Simulation summary

formula & space group & method & remark & calculated volume deformation potential of the minimum direct band gap [eV] & bulk modulus of elasticity [GPa] \\
\hline
lithium orthotellurate (Li$_{6}$TeO$_{6}$) & R$\bar{3}$, rhombohedral & r²SCAN & - & -7.31 & 50.7 \\
Sm3AuO6 & P-1 & r²SCAN & 4f levels left out & -1.66 & 136 \\